AgGe₂Na₅Se₇ [C2/c] / HSEsol / cell volume V: 1512 Å³ / number of formula units Z: 4
BaF₂I₂Pb [P4/nmm] / HSE06+D3 / cell volume V (12 atoms): 312.7 Å³